First-principles data

When YScSbSe (space group R3m) is calculated with r²SCAN+rVV10, the hyperbolic bandwidth is 0.06 eV and the average imaginary part of the interband relative permittivity (800–2500 nm) is 14. We ran r2SCAN on Ca2Zn6Al intermetallic (space group P-3m1) and found that its hyperbolic bandwidth is 0.00 eV and its average imaginary part of the interband relative permittivity (800–2500 nm) is 59. We ran r2SCAN on Ca3Mg3In8 intermetallic (space group Immm) and found that its hyperbolic bandwidth is 0.00 eV and its average imaginary part of the interband relative permittivity (800–2500 nm) is 38. We ran r2SCAN on lanthanum gold nitride (La6Au3N2) (space group I4/mmm) and found that its hyperbolic bandwidth is 0.00 eV and its average imaginary part of the interband relative permittivity (800–2500 nm) is 32. When ordered TiTa0.5Nb0.5 (space group Cmcm) is calculated with r2SCAN, the hyperbolic bandwidth is 0.00 eV and the average imaginary part of the interband relative permittivity (800–2500 nm) is 35. When LaAg6Zn6 intermetallic (space group Immm) is calculated with r2SCAN, the hyperbolic bandwidth is 0.00 eV and the average imaginary part of the interband relative permittivity (800–2500 nm) is 53. When SrScRh2 intermetallic (space group P4/mmm) is calculated with r2SCAN, the hyperbolic bandwidth is 0.00 eV and the average imaginary part of the interband relative permittivity (800–2500 nm) is 28. When Mg2PdPt intermetallic (space group Cmmm) is calculated with r2SCAN, the hyperbolic bandwidth is 0.00 eV and the average imaginary part of the interband relative permittivity (800–2500 nm) is 26.